Diffusion of O-site N via O vacancies in rhombohedral lanthanum aluminate (1+ charge state) was studied in r²SCAN (remark: this method missed its lab check), where its migration energy barrier for 3D percolation equals 1.22 eV. Mo diffusing interstitially in zinc-blende boron arsenide (1+ charge state, unpaired electrons: 1) was studied in r²SCAN (remark: If the spin changes on the way, to 3 unpaired electrons, the barrier in r2SCAN could be as low as 3.10 eV; If the spin changes on the way, to 3 unpaired electrons, the barrier in HSE06 could be as low as 3.05 eV), where its migration energy (Em) for three-dimensional transport equals 3.33 eV. Ba diffusion via vacancies in barium ditelluride (BaTe2) (I4/mcm) (ion charge: 2, path: the easiest) was studied in HSE06 on a learned potential's paths, where its barrier height for migration equals 0.86 eV. Within HSE, Mg diffusing interstitially in diamond-cubic germanium (2+ charge state) is found to have a migration energy barrier for 3D percolation of 0.80 eV.